DFT results

AuZnCuSiTe4 [I-4, No. 82]
functional: Boltzmann equation in r2SCAN+rVV10
proportion of κL due to wave-like phonon tunnelling at room temperature (Boltzmann equation, r2SCAN): 6.53 %
lattice thermal conductivity anisotropy ratio κ_max/κ_min at room temperature (BTE, r2SCAN): 1.33
smallest principal value of the lattice thermal conductivity tensor at room temperature from the Boltzmann transport equation with r²SCAN: 1.27 W/(m K)
mean fractional phonon linewidth at room temperature from r²SCAN Boltzmann transport calculations: 3.63 %
lattice thermal conductivity (κxx + κyy + κzz)/3 at room temperature (r2SCAN, BTE): 1.54 W/(m K)

Al3Ca3N5 [P-1, No. 2]
functional: Boltzmann equation in r2SCAN
proportion of κL due to wave-like phonon tunnelling at room temperature (Boltzmann equation, r2SCAN): 11.00 %
lattice thermal conductivity anisotropy ratio κ_max/κ_min at room temperature (BTE, r2SCAN): 1.39
smallest principal value of the lattice thermal conductivity tensor at room temperature from the Boltzmann transport equation with r²SCAN: 4.67 W/(m K)
mean phonon Γ/ω (r2SCAN, 300 K): 1.6 %
lattice thermal conductivity (κxx + κyy + κzz)/3 at room temperature (r2SCAN, BTE): 5.38 W/(m K)

InYBa2Te5 [Cmc21, No. 36]
functional: Boltzmann equation in r2SCAN
proportion of κL due to wave-like phonon tunnelling at room temperature (Boltzmann equation, r2SCAN): 10.14 %
lattice thermal conductivity anisotropy ratio κ_max/κ_min at room temperature (BTE, r2SCAN): 3.27
smallest principal value of the lattice thermal conductivity tensor at room temperature from the Boltzmann transport equation with r²SCAN: 0.57 W/(m K)
mean fractional phonon linewidth at room temperature from r²SCAN Boltzmann transport calculations: 1.88 %
lattice thermal conductivity (κxx + κyy + κzz)/3 at room temperature (r2SCAN, BTE): 1.07 W/(m K)

BeMgSi2P4 [I-4, No. 82]
functional: Boltzmann equation in r2SCAN
proportion of κL due to wave-like phonon tunnelling at room temperature (Boltzmann equation, r2SCAN): 0.25 %
lattice thermal conductivity anisotropy ratio κ_max/κ_min at room temperature (BTE, r2SCAN): 1.01
smallest principal value of the lattice thermal conductivity tensor at room temperature from the Boltzmann transport equation with r²SCAN: 35.98 W/(m K)
mean fractional phonon linewidth at room temperature from r²SCAN Boltzmann transport calculations: 0.40 %
lattice thermal conductivity (κxx + κyy + κzz)/3 at room temperature (r2SCAN, BTE): 36.22 W/(m K)
isotropically averaged lattice contribution to the thermal conductivity for a crystallite size of 20 nm at room temperature (DFT, r2SCAN): 6.54 W/(m K)